- As3 Ni4 Se5 in R3: r²SCAN net moment m per formula unit 0.7 Bohr magnetons
- Ge2 Lu1 Sc1 V2 in I4mm: r²SCAN net moment m per formula unit 0.00 Bohr magnetons
- Co1 Pd3 in I4/mmm: DFT-LDA net moment m per formula unit 2.89 Bohr magnetons
- Co1 Na2 O3 in C2/m: HSE net moment m per formula unit 0.00 Bohr magnetons
- Ag2 O11 V4 in C2/m: GGA-PBE net moment m per formula unit 0.00 Bohr magnetons
- Co1 Fe7 in Im-3m: WC net moment m per formula unit 18.10 Bohr magnetons
- Cs1 H3 Sr1 in Pm-3m: r2SCAN+rVV10 net moment m per formula unit 0.00 Bohr magnetons
- Ho1 Ir1 in Pm-3m: GGA-PBE (remark: 4f moments left out) net moment m per formula unit 0.00 Bohr magnetons
- Al1 B2 Fe1 O6 in R-3: PBEsol+U (remark: not the ground state) net moment m per formula unit 5.0 Bohr magnetons
- OsS2Br12 in C2/m: HISS (remark: another spin order may be lower) net moment m per formula unit 2.00 Bohr magnetons
- K2Bi2Ta2WO12 in Pc: r²SCAN net moment m per formula unit 0.00 Bohr magnetons
- Ca2Ni3O8 in C2/m: r2SCAN+U net moment m per formula unit 0.00 Bohr magnetons
- Br6 Na1 O2 U2 in Immm: r2SCAN+rVV10 net moment m per formula unit 0.00 Bohr magnetons
- As4 Co3 Cu1 Ta1 in Pm: r2SCAN+rVV10 net moment m per formula unit 3.74 Bohr magnetons
- Ag6 Al2 Ge2 O9 in P1: r²SCAN net moment m per formula unit 0.00 Bohr magnetons
- Os1 Ru1 Te4 in P212121: r2SCAN+rVV10 net moment m per formula unit 0.00 Bohr magnetons
- In1 La1 Te2 in R-3m: r2SCAN+rVV10 net moment m per formula unit 0.00 Bohr magnetons
- Cu2 Pa1 Rb2 Te4 in C2/m: r2SCAN+rVV10 net moment m per formula unit 0.00 Bohr magnetons
- B1 Ir2 Zn1 in P63/mmc: r²SCAN net moment m per formula unit 0.00 Bohr magnetons
- B1 Fe1 O4 Pb1 in Pnma: HSE net moment m per formula unit 0.00 Bohr magnetons
- Mg1 O3 S1 in Pnma: r²SCAN net moment m per formula unit 0.00 Bohr magnetons
- Ga2 Ge1 Mg1 Pt2 in P-4m2: r²SCAN net moment m per formula unit 0.00 Bohr magnetons
- η-AuSn4 in Ccce: r²SCAN net moment m per formula unit 0.00 Bohr magnetons
- Au2 Eu1 in Imma: GGA-PBE net moment m per formula unit 6.98 Bohr magnetons